Simulation summary

monoclinic ZrGe7O16 [P2, monoclinic] was studied in HSE06 hybrid DFT, where its theoretical band gap equals 5.56 eV. monoclinic SnK2SeS [P21/m, monoclinic] was studied in r²SCAN+rVV10, where its theoretical minimum vertical gap between the valence and conduction bands equals 1.63 eV and its theoretical band-gap energy (incl. SOC) equals 1.49 eV. Within r2SCAN meta-GGA, hexagonal Mg3La [P63/mmc, hexagonal] is found to have a calculated density of 3.186 g/cc, an average distance from each atom to its closest neighbor of 3.279 angstrom, a unit-cell edge length a of 6.966 angstrom, a unit cell dimension c of 5.255 angstrom and a Mg-site bond length averaged over the 6 nearest neighbours of 3.270 angstrom. Within r²SCAN with HSE06 band edges, YGa2 on top of BeTe(001) (remark: this method failed its lab check) is found to have a Schottky barrier height for electrons of 1.74 eV and a Schottky barrier height for holes of 0.67 eV. Within r²SCAN+rVV10, tetragonal RbGaN4H8 [P4/n, tetragonal] is found to have a mean atoms-in-molecules (AIM) charge on Rb of 0.86 e, a mean atoms-in-molecules (AIM) charge on Ga of 1.72 e, a mean atoms-in-molecules (AIM) charge on N of -1.38 e and a mean atoms-in-molecules (AIM) charge on H of 0.37 e. Within r2SCAN meta-GGA, orthorhombic Pu3KCs4O12 [Immm, orthorhombic] is found to have an E above hull of 0.0 meV/atom, a cohesive energy (E_coh) of 4.82 eV atom⁻¹, a calculated density of 6.97 g/cc and a formation energy with SOC of -2.516 eV atom⁻¹. Within r2SCAN meta-GGA, tetragonal Al3InPt4Y2 [P-4m2, tetragonal] is found to have a bandwidth of hyperbolic dispersion of 0.00 eV and an interband ε2 averaged over 800–2500 nm of 48. orthorhombic In5TaZr6 [Cmmm, orthorhombic] was studied in r2SCAN meta-GGA, where its shear modulus equals 42.4 GPa, its modulus of elasticity equals 112 GPa, its Poisson ratio equals 0.32, its calculated density equals 8.29 g/cc, its bulk modulus of elasticity equals 105 GPa and its universal anisotropy index A^U equals 2.7. the VFeO4-IV (001) surface (t_film = 4.8 Å) was studied in TASK (remark: not the ground state), where its magnetic moment equals 0.83 μB per atom. Within strained cells' levels (r²SCAN, without spin-orbit coupling), cinnabar-type HgSe (temperature: 600, bands: hse06, carriers: electrons, doping: 19) is found to have an electron deformation potential of 1.6 eV. tetragonal AlIn2P3 [I-4m2, tetragonal] was studied in r2SCAN meta-GGA, where its centre wavenumber of the strongest Raman band equals 340 cm⁻¹, its strongest Raman peak area as % of total spectral area equals 31, its differential Raman cross section per unit volume of the strongest line equals 680 ×10⁻⁹ per cm per sr, its total Raman scattering efficiency equals 2200 ×10⁻⁹ per cm per sr and its average high-frequency dielectric constant ε∞ equals 8.73. Within PBEsol+DMFT, rhombohedral InV2N [R3m, rhombohedral] is found to have a theoretical band gap of 0.00 eV. Within r2SCAN meta-GGA, tetragonal GaLaGe2 [P4/mmm, tetragonal] is found to have an Im ε_inter at ħω = 3 eV of 12 and an Im ε_inter at ħω = 5 eV of 5.9. amorphous Hf93Pb7 oxide was studied in r²SCAN+rVV10 (remark: a learned potential made the glass), where its mass density (ρ) equals 9.44 g/cc. Lu2Cu2O5 [C2/m] was studied in PBEsol+DMFT, where its maximum long-time d-shell magnetic moment in the paramagnetic phase equals 0.718 μ_B and its largest unscreened (instantaneous) d-shell local moment equals 0.899 μ_B. Ag4CdSi2S7 [Cc] was studied in r²SCAN + SOC, where its undoped Seebeck coefficient at 900 K equals -793 μV K⁻¹. triclinic C17H17BrO4 [P-1, triclinic] was studied in HSE06 hybrid DFT, where its theoretical minimum vertical gap between the valence and conduction bands equals 4.24 eV and its theoretical band-gap energy (incl. SOC) equals 4.22 eV. Within r2SCAN meta-GGA, tetragonal Al2SbP [I-42d, tetragonal] is found to have an incompressibility of 71 GPa. Within r2SCAN meta-GGA, Sr2Cu4ZnSi3 [P-4m2] is found to have a Bader volume averaged over Sr sites of 17.3 Å³, a Bader volume averaged over Cu sites of 16.1 Å³, a Bader volume averaged over Zn sites of 15.7 Å³ and a Bader volume averaged over Si sites of 19.9 Å³. trigonal CaRhOHTe2 [P3m1, trigonal] was studied in r²SCAN+rVV10, where its volume equals 19.4 Å^3/atom. Within r²SCAN+rVV10, a-Al0.58P0.24Si0.18O1.83 (remark: a learned potential made the glass) is found to have a mass density (ρ) of 2.643 g/cc, a modulus of elasticity of 88.245 GPa, an average cation CN of 4.184, a mean bond length of 1.693 angstrom and a formation energy of -2.944 eV atom⁻¹. cubic AlIrV2 [F-43m, cubic] was studied in r2SCAN meta-GGA, where its theoretical band gap equals 0.00 eV. Within DFT (PBEsol), orthorhombic MnYC2 [Amm2, orthorhombic] is found to have a calculated density of 5.77 g/cc, an energy relative to competing phases of 56 meV/atom and a density of states at the Fermi energy of 0.26 per eV per atom. Within r2SCAN meta-GGA, tetragonal Zn3MgBa2Ge4 [P-4m2, tetragonal] is found to have an electric field gradient Vzz at Ba of 4.53 ×10²¹ V/m², an asymmetry parameter η of the Ba EFG tensor of 0.23, a Ba quadrupolar coupling magnitude of 25.9 MHz, a frequency of the uppermost Ba NQR line of 13.1 MHz, an electric field gradient Vzz at Mg of -0.66 ×10²¹ V/m² and an asymmetry parameter η of the Mg EFG tensor of 0.00. cubic GaRuFe2 [F-43m, cubic] was studied in r2SCAN meta-GGA, where its Im ε_inter at ħω = 0.5 eV equals 36, its Im ε_inter at ħω = 0.75 eV equals 25, its Im ε_inter at ħω = 1 eV equals 22, its Im ε_inter at ħω = 1.25 eV equals 22, its Im ε_inter at ħω = 1.5 eV equals 16 and its Im ε_inter at ħω = 2 eV equals 34. Within PBEsol+DMFT, monoclinic NbTaS5 [C2, monoclinic] is found to have a maximum long-time d-shell magnetic moment in the paramagnetic phase of 0.000 μ_B and a largest unscreened (instantaneous) d-shell local moment of 1.644 μ_B. cubic MnTl2Cl6 [Fm-3m, cubic] was studied in r²SCAN+U+rVV10, where its Bader volume averaged over Tl sites equals 28.4 Å³, its Bader volume averaged over Mn sites equals 8.2 Å³ and its Bader volume averaged over Cl sites equals 26.3 Å³. Within WC, orthorhombic TiNb3N3 [Immm, orthorhombic] is found to have an average DOS within approximately ±0.2 eV of the Fermi level of 0.473 states/eV per atom. Within r²SCAN+U, rhombohedral MgMn2B2O6 [R-3, rhombohedral] is found to have a shear modulus of 60.3 GPa, a modulus of elasticity of 158 GPa, a Poisson ratio of 0.31, a calculated density of 3.88 g/cc, a bulk modulus of elasticity of 131 GPa and a universal anisotropy index A^U of 2.1. Within r2SCAN meta-GGA, orthorhombic IrRu2V [Cmcm, orthorhombic] is found to have an E_form of -0.30 eV atom⁻¹. Cs2(UO2)2(SO4)3 [P-421m] was studied in HSE06 hybrid DFT, where its theoretical band gap equals 4.24 eV. monoclinic ZnIrRh3 [C2/m, monoclinic] was studied in r2SCAN meta-GGA, where its partial DOS of Rh 4d states at EF per eV and Rh atom equals 1.20, its partial DOS of Ir 5d states at EF per eV and Ir atom equals 0.89 and its partial DOS of Zn 3d states at EF per eV and Zn atom equals 0.024.